Compound; Space group; Functional; Result
brownmillerite Ca₂Fe₂O₅; -; vdW-DF2; "elastic stiffness coefficient c33 180 GPa; elastic stiffness coefficient c44 56.7 GPa; elastic stiffness coefficient c66 54.0 GPa"
CaAg2Se2; P-3m1; r²SCAN; atomic volume 23.2 Å^3/atom